Simulation summary

| crystal | symmetry | case | method | result |
|---|---|---|---|---|
| B2 CoGa | - | under 6 GPa pressure | GGA-PBEsol | mean linear thermal expansion coefficient at 300 K 10.04 10⁻⁶/K; mean Grüneisen parameter at 300 K 1.995; heat capacity at constant pressure at 300 K 47.40 J/(mol K); entropy at 298.15 K 55.52 J/(mol K) |
| Na$_2$LaPaSe$_4$ | P2/m | - | r2SCAN+rVV10 | energy above hull 35 meV/atom; cohesive energy 4.75 eV/atom; states at Fermi level 0.32 per eV per atom; unenhanced Sommerfeld coefficient 6.00 mJ/(mol K²); density 5.63 g/cm³; formation energy with spin-orbit coupling -1.729 eV/atom |
| Hf$_6$CrBi$_2$ | P$\bar{6}$2m | - | r²SCAN | energy above hull 64 meV/atom; cohesive energy 5.28 eV/atom; states at Fermi level 0.55 per eV per atom; unenhanced Sommerfeld coefficient 11.61 mJ/(mol K²); density 12.96 g/cm³; formation energy with spin-orbit coupling -0.123 eV/atom |
| BaCa$_2$Y$_6$O$_{12}$ | P$\bar{6}$ | - | r²SCAN | isochoric heat capacity (50 K) 69 J/(mol K); isochoric heat capacity (100 K) 195 J/(mol K); isochoric heat capacity (200 K) 363 J/(mol K); isochoric heat capacity (298 K) 437 J/(mol K); isochoric heat capacity (600 K) 498 J/(mol K); isochoric heat capacity (1000 K) 514 J/(mol K) |